DFT results

Within r²SCAN, Au5Al2Sn2 (No. 2) is found to have an unscreened free-electron (Drude) plasma energy of 5.40 eV, a minimum principal-axis bare plasma energy ħω_p,min of 4.79 eV, a lowest plasmon excitation energy of 10.20 eV, a Q_LSP (−ε′/ε″) at 633 nm of 0.75, a solar absorptivity of the opaque material of 27 % and a T_lum (film thickness 10 nm) of 21 %.
Hf2NbGa2 (No. 127) was studied in r²SCAN, where its elastic stiffness C11 equals 251 GPa, its elastic stiffness C12 equals 68.4 GPa, its elastic stiffness C13 equals 96.0 GPa, its elastic stiffness C33 equals 200 GPa, its elastic stiffness C44 equals 114 GPa and its elastic stiffness C66 equals 92.1 GPa.
Within r²SCAN, AgCu5 (No. 123) (uniaxial [110] strain of +0.75%) is found to have a V/N of 12.5 Å3/atom.
PbTe3 (No. 123) was studied in r2SCAN+rVV10, where its bulk elastic modulus equals 49 GPa.
Within r²SCAN, Ba2Si3O8 (No. 14) (300 K) is found to have a heat-carrier mean free path (median) of 11 nm, a median group velocity of heat-carrying phonons of 2.3 km/s and a τ_median of heat-conducting phonons of 4.7 ps.
Within r²SCAN, the (11-23) surface of ScZr4Os5 (R-3m) is found to have a surface energy γ of 2.84 J/m^2.
Within LDA, La2SnBr2 (No. 166) is found to have a calculated energy band gap of 0.21 eV.
Within MS0, lutetium-site ytterbium in zircon LuVO4 (1 of 6 replaced) (remark: doubtful: it includes the strain energy of another functional's geometry) is found to have a substitutional energy of -0.46 eV.
BaMg3Al2Si2O10F2 (No. 5) was studied in HSE, where its calculated energy band gap equals 6.98 eV.
C12H10CdCl2N6S2 (P2/c) was studied in r2SCAN+rVV10, where its formation energy equals -0.05 eV atom⁻¹.
Within HSE, BeO (No. 223) is found to have a calculated smallest direct gap of 7.08 eV and a calculated SOC-corrected band gap of 7.07 eV. Experiment gives BeO (P63mc) a band gap of 10.6 eV. Experiment gives BeO (wurtzite, P63mc) a band gap of 10.59 eV.
Within HSE, HgCr2O4 (No. 227) is found to have a calculated energy band gap of 2.42 eV.